Formula & Space group & Case & Theory & Remark & Result \\
\hline
C$_{6}$H$_{4}$F$_{8}$N$_{2}$P$_{4}$ & P$\bar{1}$, triclinic & - & r²SCAN+rVV10 & - & n(C 2p) per atom summed over filled states 2.8; C 2p-band center vs. VBM (occupied states) -4.22 eV; n(H 1s) per atom summed over filled states 0.7; H 1s-band center vs. VBM (occupied states) -5.30 eV; n(P 3p) per atom summed over filled states 1.7; P 3p-band center vs. VBM (occupied states) -4.05 eV \\
Nb$_{2}$RuPtSn$_{2}$ & I$\bar{4}$2d, tetragonal & 119Sn Mössbauer spectroscopy & r²SCAN & - & isomer shift at Sn nuclei (CaSnO$_{3}$ or SnO$_{2}$ standard) 1.44 mm/s; Sn quadrupole splitting 0.46 mm/s; Sn-site V$_{zz}$ -5.07 ×10²¹ V/m²; EFG asymmetry (Sn) 0.80 \\
PtNO$_{2}$F$_{6}$ & Cmmm, orthorhombic & at 6 GPa & TM & - & magnetic moment per atom 0.10 μB/atom \\
BaSrZn$_{2}$O$_{2}$Se$_{2}$ & P3m1, trigonal & Cr$_{Zn}$, crystallographic site 1c: x/a = 2/3, y/b = 1/3, z/c = 0.77 & r²SCAN with HSE06 band edges & further charges may be stable & free-to-bound emission linewidth at room temperature (hole capture in charge state 0) 0.48 eV \\